crystal; symmetry; case; method; remark; result
Ca3GeO; Pnma, #62; conduction-band electrons; r²SCAN + spin-orbit coupling; The undoped crystal's own electrons and holes change the coefficient by 10 μV/K or more up to 10¹⁸ per cm³ at 600 K and up to 10¹⁹ at 900 K, and the second set's often at heavier doping and lower temperature too. Those values hang on the gap, and on giving electrons and holes the same relaxation time. r2SCAN usually makes a gap too narrow. HSE06 gives these bands a gap of 0.65 eV; "Seebeck coefficient S at T = 900 K and doping concentration 1e+18 cm⁻³ -26 μV K⁻¹; Seebeck coefficient S at T = 900 K and doping concentration 1e+19 cm⁻³ -258 μV K⁻¹; Seebeck coefficient S at T = 900 K and doping concentration 1e+20 cm⁻³ -166 μV K⁻¹; Seebeck coefficient S at T = 900 K and doping concentration 1e+21 cm⁻³ -62 μV K⁻¹"
Sr2Ca2As2O; I4/mmm, #139; p-type conduction; r²SCAN + spin-orbit coupling; -; "Seebeck coefficient S at T = 900 K and doping concentration 1e+18 cm⁻³ 658 μV K⁻¹; Seebeck coefficient S at T = 900 K and doping concentration 1e+19 cm⁻³ 461 μV K⁻¹; Seebeck coefficient S at T = 900 K and doping concentration 1e+20 cm⁻³ 269 μV K⁻¹; Seebeck coefficient S at T = 900 K and doping concentration 1e+21 cm⁻³ 112 μV K⁻¹"
KAlF4; P21/m, #11; conduction-band electrons; HSE06 + spin-orbit coupling; -; "Seebeck coefficient S at T = 900 K and doping concentration 1e+18 cm⁻³ -563 μV K⁻¹; Seebeck coefficient S at T = 900 K and doping concentration 1e+19 cm⁻³ -366 μV K⁻¹; Seebeck coefficient S at T = 900 K and doping concentration 1e+20 cm⁻³ -179 μV K⁻¹"
SrAgScTe3; P21/m, #11; conduction-band electrons; r²SCAN + spin-orbit coupling; The undoped crystal's own electrons and holes change the coefficient by 10 μV/K or more up to 10¹⁸ per cm³ at 600 K and up to 10¹⁹ at 900 K, and the second set's often at heavier doping and lower temperature too. Those values hang on the gap, and on giving electrons and holes the same relaxation time. r2SCAN usually makes a gap too narrow. HSE06 gives these bands a gap of 0.81 eV; "Seebeck coefficient S at T = 900 K and doping concentration 1e+18 cm⁻³ -50 μV K⁻¹; Seebeck coefficient S at T = 900 K and doping concentration 1e+19 cm⁻³ -264 μV K⁻¹; Seebeck coefficient S at T = 900 K and doping concentration 1e+20 cm⁻³ -194 μV K⁻¹; Seebeck coefficient S at T = 900 K and doping concentration 1e+21 cm⁻³ -56 μV K⁻¹"